Calculated properties

compound, symmetry, theory, remark, result
CoGeNS2, #4, r2SCAN+rVV10, -, volume of the conventional unit cell (40 atoms) 672.8 Å³
LaCoGe, P4/nmm, PBEsol, -, volume of the unit cell (Z = 2) 119.0 Å³; volume per atom 19.84 Å³
CaLaO(O2)F, #8, r2SCAN, -, unit cell volume 172.1 Å³; number of atoms in the cell 12
K2CuH2F8, #14, r2SCAN, -, unit cell volume 346.1 Å³; number of formula units Z 2; volume per atom 13.31 Å³
Ti5Co6In, #164, r2SCAN, -, cell volume (12 atoms) 162.7 Å³
TiWO5, I4mm, PET-OMAD-S (machine-learned potential), -, cell volume V 243.3 Å³; number of atoms in the cell 14; volume per atom 17.38 Å³
Ni3AgC, #221, optPBE-vdW, -, volume of the conventional unit cell (Z = 1) 57.21 Å³; volume per atom 11.44 Å³
La3Ir2Si4, #12, r2SCAN, -, unit cell volume (Z = 2) 382.1 Å³
Al3GaC2O2, #42, r2SCAN+SOC, -, volume of the unit cell 365.3 Å³; number of atoms in the cell 32; volume per atom 11.42 Å³
BaNi2P2, #139, PBEsol, -, unit cell volume (10 atoms) 177.9 Å³; volume per atom 17.79 Å³
Mn2RuGa3, #123, PET-OMat-S (machine-learned potential), doubtful: it relaxed to a cell whose proportions differ from the given one's by over 8%, unit cell volume 82.97 Å³; number of atoms in the cell 6; volume per atom 13.83 Å³
PtPdCo4, #216, EAM (force field), -, unit-cell volume (24 atoms) 296.4 Å³
ZnSiCS, R3m, PET-OMat-S (machine-learned potential), -, conventional cell volume (hexagonal axes) 170.8 Å³; number of atoms in the cell 12
Al2CS, P3m1, PBEsol, -, unit cell volume (Z = 1) 61.58 Å³; volume per atom 15.39 Å³
TaNbCN, #31, SevenNet-l3i5 (machine-learned potential), -, cell volume V (Z = 2) 91.10 Å³
Fe3Sn, #225, PBEsol, -, unit cell volume (Z = 4) 206.9 Å³